Simulation summary

- CrTa<sub>3</sub> (space group P4/mmm): r²SCAN E_above_hull 81 meV atom⁻¹, cohesive energy (E<sub>coh</sub>) 6.77 eV atom⁻¹, electronic density of states at the Fermi level N(E<sub>F</sub>) 1.04 per eV per atom, band value of the electronic specific heat coefficient 9.80 mJ/(mol K²), theoretical density 15 g/cm³, formation energy with SOC 0.066 eV atom⁻¹
- CoSc<sub>3</sub>Si<sub>3</sub> (space group C2/m): r²SCAN E_above_hull 0.0 meV atom⁻¹, cohesive energy (E<sub>coh</sub>) 5.24 eV atom⁻¹, electronic density of states at the Fermi level N(E<sub>F</sub>) 0.44 per eV per atom, band value of the electronic specific heat coefficient 7.28 mJ/(mol K²), theoretical density 3.97 g/cm³
- AlC<sub>2</sub>V<sub>3</sub> (space group P6<sub>3</sub>/mmc): r²SCAN E_above_hull 4 meV atom⁻¹, cohesive energy (E<sub>coh</sub>) 6.08 eV atom⁻¹, electronic density of states at the Fermi level N(E<sub>F</sub>) 0.49 per eV per atom, band value of the electronic specific heat coefficient 6.96 mJ/(mol K²), theoretical density 5.19 g/cm³
- Y2CoPdAl4 (space group Amm2): r²SCAN E_above_hull 46 meV atom⁻¹, cohesive energy (E<sub>coh</sub>) 4.59 eV atom⁻¹, electronic density of states at the Fermi level N(E<sub>F</sub>) 0.61 per eV per atom, band value of the electronic specific heat coefficient 11.44 mJ/(mol K²), theoretical density 5.07 g/cm³
- TlPbCu2F8 (space group I-4): r²SCAN E_above_hull 119 meV atom⁻¹, cohesive energy (E<sub>coh</sub>) 3.60 eV atom⁻¹, electronic density of states at the Fermi level N(E<sub>F</sub>) 0.24 per eV per atom, band value of the electronic specific heat coefficient 6.7 mJ/(mol K²), theoretical density 6.82 g/cm³, formation energy with SOC -1.911 eV atom⁻¹
- AgGaInSn (space group Pmm2): r²SCAN E_above_hull 95 meV atom⁻¹, cohesive energy (E<sub>coh</sub>) 2.78 eV atom⁻¹, electronic density of states at the Fermi level N(E<sub>F</sub>) 0.34 per eV per atom, band value of the electronic specific heat coefficient 3.24 mJ/(mol K²), theoretical density 7.76 g/cm³, formation energy with SOC 0.064 eV atom⁻¹
- AlCu<sub>5</sub>Si<sub>2</sub> (space group Pbam): r²SCAN E_above_hull 91 meV atom⁻¹, cohesive energy (E<sub>coh</sub>) 4.09 eV atom⁻¹, electronic density of states at the Fermi level N(E<sub>F</sub>) 0.26 per eV per atom, band value of the electronic specific heat coefficient 4.96 mJ/(mol K²), theoretical density 6.83 g/cm³
- CrNi<sub>3</sub>Sb<sub>4</sub> (space group P-3m1): r²SCAN E_above_hull 21 meV atom⁻¹, cohesive energy (E<sub>coh</sub>) 3.66 eV atom⁻¹, electronic density of states at the Fermi level N(E<sub>F</sub>) 0.45 per eV per atom, band value of the electronic specific heat coefficient 8.48 mJ/(mol K²), theoretical density 8.19 g/cm³, formation energy with SOC -0.202 eV atom⁻¹
- AgHf<sub>4</sub>Te<sub>8</sub> (space group F-43m): r2SCAN+rVV10 E_above_hull 67 meV atom⁻¹, cohesive energy (E<sub>coh</sub>) 4.68 eV atom⁻¹, electronic density of states at the Fermi level N(E<sub>F</sub>) 0.35 per eV per atom, band value of the electronic specific heat coefficient 10.8 mJ/(mol K²), theoretical density 7.68 g/cm³, formation energy with SOC -0.830 eV atom⁻¹
- La<sub>5</sub>O<sub>17</sub>Ti<sub>5</sub> (space group Pnnm): r²SCAN E_above_hull 0.0 meV atom⁻¹, cohesive energy (E<sub>coh</sub>) 7.00 eV atom⁻¹, electronic density of states at the Fermi level N(E<sub>F</sub>) 0.12 per eV per atom, band value of the electronic specific heat coefficient 7.6 mJ/(mol K²), theoretical density 5.87 g/cm³
- Pd4AlGe (space group Pmc21): r²SCAN E_above_hull 4 meV atom⁻¹, cohesive energy (E<sub>coh</sub>) 4.65 eV atom⁻¹, electronic density of states at the Fermi level N(E<sub>F</sub>) 0.22 per eV per atom, band value of the electronic specific heat coefficient 3.12 mJ/(mol K²), theoretical density 9.91 g/cm³
- Pd6SiAs2 (space group P-62m): r²SCAN E_above_hull 0.0 meV atom⁻¹, cohesive energy (E<sub>coh</sub>) 4.40 eV atom⁻¹, electronic density of states at the Fermi level N(E<sub>F</sub>) 0.46 per eV per atom, band value of the electronic specific heat coefficient 9.72 mJ/(mol K²), theoretical density 10.02 g/cm³
- Sc3Rh2Cu (space group P4/mmm): r²SCAN E_above_hull 7 meV atom⁻¹, cohesive energy (E<sub>coh</sub>) 5.27 eV atom⁻¹, electronic density of states at the Fermi level N(E<sub>F</sub>) 0.46 per eV per atom, band value of the electronic specific heat coefficient 6.48 mJ/(mol K²), theoretical density 6.70 g/cm³
- La7Zn3N2 (space group Cmmm): r²SCAN E_above_hull 75 meV atom⁻¹, cohesive energy (E<sub>coh</sub>) 4.10 eV atom⁻¹, electronic density of states at the Fermi level N(E<sub>F</sub>) 0.65 per eV per atom, band value of the electronic specific heat coefficient 18.4 mJ/(mol K²), theoretical density 6.38 g/cm³
- AuNaP (space group C2/m): r²SCAN E_above_hull 38 meV atom⁻¹, cohesive energy (E<sub>coh</sub>) 3.05 eV atom⁻¹, electronic density of states at the Fermi level N(E<sub>F</sub>) 0.05 per eV per atom, band value of the electronic specific heat coefficient 0.36 mJ/(mol K²), theoretical density 6.43 g/cm³, formation energy with SOC -0.421 eV atom⁻¹
- Cr<sub>4</sub>FeV<sub>5</sub> (space group P4/mmm): r²SCAN E_above_hull 14 meV atom⁻¹, cohesive energy (E<sub>coh</sub>) 4.22 eV atom⁻¹, electronic density of states at the Fermi level N(E<sub>F</sub>) 0.71 per eV per atom, band value of the electronic specific heat coefficient 16.7 mJ/(mol K²), theoretical density 6.78 g/cm³